Simulation summary

- lithium iron hydride LiFeH$_{4}$ (Cmmm): rev-vdW-DF2 volume of the conventional unit cell (12 atoms) 89.48 Å³